First-principles data

When CaPd2Ge2 [#139] is calculated with r²SCAN, the hyperbolic bandwidth is 0.00 eV and the mean imaginary dielectric constant ε₂ due to interband transitions at wavelengths of 800 to 2500 nm is 24.
We ran r²SCAN on Y2Ru3Pd [#166] and found that its hyperbolic bandwidth is 0.00 eV and its mean imaginary dielectric constant ε₂ due to interband transitions at wavelengths of 800 to 2500 nm is 58.
When CeNi2Si2 [#139] is calculated with r²SCAN, the hyperbolic bandwidth is 0.00 eV and the mean imaginary dielectric constant ε₂ due to interband transitions at wavelengths of 800 to 2500 nm is 37.
We ran r²SCAN on Ca2MgIr3Ge4 [P-4m2] and found that its hyperbolic bandwidth is 0.00 eV and its mean imaginary dielectric constant ε₂ due to interband transitions at wavelengths of 800 to 2500 nm is 43.